First-principles data

CuAu-type In0.5Ga0.5As, antisite As on the In sublattice by DD-RSH-CAM (remark: further charges may be stable) -> trap level Et − Ev (2+/+) 0.42 eV, trap depth Ec − Et (2+/+) 0.38 eV, trap level Et − Ev (+/0) 0.75 eV, donor ionization energy (+/0) 0.05 eV
(1 1 -1)-oriented TiTa3B4 surface (Cm) by r²SCAN -> surface energy per unit area 3.5 J/m^2
Ba3Au4Zn2 (C2/m) by r²SCAN -> N(EF) with SOC 0.66 per eV per atom
CoPt7 (I4/mmm) by optB86b-vdW -> DOS within ~0.2 eV of EF 1.453 states/eV per atom, spin polarization around the Fermi energy -25.12 %, maximum atom-resolved spin moment 2.023 μ_B
orthorhombic platinum silicide (Pnma), Ga in dilute solid solution by r²SCAN (remark: it replaces Si) -> dissolution enthalpy under solute-saturated conditions -0.15 eV, ΔV on adding the solute 0.7 Å³ per solute atom
TeSe2 (C2) by r2SCAN+rVV10 and r2SCAN -> 11 component of the elastic stiffness tensor in Voigt notation 23.7 GPa, 12 component of the elastic stiffness tensor in Voigt notation 10.2 GPa, 13 component of the elastic stiffness tensor in Voigt notation 24.0 GPa, 22 component of the elastic stiffness tensor in Voigt notation 27.1 GPa, 23 component of the elastic stiffness tensor in Voigt notation 20.9 GPa, 33 component of the elastic stiffness tensor in Voigt notation 80.1 GPa
V on 3C-SiC(001) by r²SCAN -> interfacial energy per unit area (γ_int) 0.98 J/m^2
Ti3NiPd2 (Cmmm) by r²SCAN -> density of states at the Fermi level 0.96 per eV per atom
BaW2O6 (Cmcm), (100) surface by r²SCAN -> E_vac − EF 3.5 eV
SrGaAs (Pnma), calculated at 600 K by r2SCAN+rVV10 -> upper cut-off frequency enclosing 50% of the integrated spectral thermal conductivity κ(ω) for 100 nm grains 58 1/cm, upper cut-off frequency enclosing 90% of the integrated spectral thermal conductivity κ(ω) for 100 nm grains 128 1/cm
HgIn2Se2 (P-6m2) by r²SCAN -> formation energy per atom -0.5 eV atom⁻¹
Sr2ZnSeO6 (Fm-3m) by PBEsol+D3(BJ) -> frequency of the highest optical mode at Γ in the computed cell 739.9 1/cm
BaAu2SnTe4 (I222) by r2SCAN+rVV10 -> K0 26 GPa
Sr2NiPdN (P4/mmm) by r²SCAN -> density of states at the Fermi level 0.37 per eV per atom
SbAlF6 (R-3) by HISS -> volume per atom 15 Å3/atom
SrBON (R-3c) by r²SCAN -> K0 96 GPa
HfV2O6 (C2/m) by r2SCAN+U -> magnetic moment 0.0 μB per atom
Ba2MgS3 (Immm) by PET-OMAD-S (machine-learned potential) -> volume per atom 27 Å3/atom
HfCu (P4/nmm) by r²SCAN -> real relative permittivity (n² − k²) at 633 nm 8.2, optical dielectric constant (imaginary part, 633 nm) 24
A-site-ordered perovskite CaCu3Fe4O12 (Im-3) by r2SCAN+U -> real relative permittivity (n² − k²) at 633 nm 4.5, optical dielectric constant (imaginary part, 633 nm) 6.6
ScBiSb2Se2Te4 (Pm), biaxial ε∥ = +0.5%, (010) plane by rVV10 -> volume per atom 32 Å3/atom
ZrSn2Se6, nanosheet by HSE -> calculated largest gap near EF 1.092 eV, calculated HOMO-LUMO energy gap ΔEHL 1.092 eV
MnNi2Pd6 (C2/m) by r²SCAN -> G-modulus 65.3 GPa, Young's modulus (Y) 173 GPa, Poisson coefficient 0.33, crystallographic density Dx 10.6 g/cm^3, hydrostatic bulk modulus 167 GPa, universal elastic anisotropy index 1.1
LaY7O12 (I212121), O 1s core-level photoemission by HSE -> EB measured from E_VBM 526.08 eV